First-principles data

According to SevenNet-0 (machine-learned potential), rhombohedral CaGeF6 in R-3 has a unit cell volume (hexagonal axes, 24 atoms) of 373.4 Å³ and a volume per atom of 15.56 Å³. According to HSE06, monoclinic BaSr5O2S4 in Cm has a unit cell volume of 589.2 Å³, a number of atoms in the cell of 24 and a volume per atom of 24.55 Å³. At the PBEsol level, FeCo2PdNi4 in P-4m2 shows a unit cell volume (8 atoms) of 88.50 Å³. According to PET-OMat-S (machine-learned potential), rhombohedral Ag2Pt3Cu3 in R-3m has a unit cell volume (hexagonal axes) of 356.1 Å³, a number of formula units Z of 3 and a volume per atom of 14.84 Å³. At the PBEsol level, rhombohedral CdLa2MnO6 in R-3 shows a unit cell volume (hexagonal axes) of 382.1 Å³ and a number of atoms in the cell of 30. According to r2SCAN+D4, monoclinic InBr3 in C2/m has a unit cell volume (16 atoms) of 506.9 Å³. At the PBE level, tetragonal YOs2Si2 in I4/mmm shows a unit cell volume (Z = 2) of 168.6 Å³. At the PET-MAD-S 1.6 (machine-learned potential) level, rhombohedral ordered Sn2.5Si1.5C in R3m shows a unit cell volume (hexagonal axes) of 613.7 Å³ and a number of atoms in the cell of 30. According to r2SCAN+rVV10, C2H12B2N2 in P21/c has a unit cell volume of 256.3 Å³ and a number of atoms in the cell of 36. At the HISS level, rhombohedral Zr3N2 in R-3m shows a unit cell volume (hexagonal axes) of 214.8 Å³, a number of atoms in the cell of 15 and a volume per atom of 14.32 Å³. At the PBEsol level, tetragonal SmFeGe in P4/nmm shows a unit cell volume (6 atoms) of 111.9 Å³. At the SevenNet-l3i5 (machine-learned potential) level, Ag2Zn2F7 in C2/m (remark: doubtful: it relaxed to a cell whose proportions differ from the given one's by over 8%) shows a unit cell volume of 378.5 Å³ and a number of atoms in the cell of 22.